Simulation summary

According to r2SCAN, Ca3Ni3Al (Cmcm) has a mean imaginary relative permittivity ε″ due to interband transitions in the 800–2500 nm range of 31.3, a volume-normalized absorption cross-section of a small spherical particle in water, averaged over λ = 700–1350 nm of 6.9 μm² per μm³ and a volume-normalized absorption cross-section of a small spherical particle in water, averaged over λ = 400–700 nm of 22.2 μm² per μm³.